Hg4SSe2Te in No. 25 / PET-OMAD-S (machine-learned potential) / cell volume 234.4 Å³ / number of formula units Z 1 / volume per atom 29.30 Å³
Cs4AuCl3 in No. 221 / DFT-r2SCAN / cell volume 352.6 Å³ / number of atoms in the cell 8 / volume per atom 44.08 Å³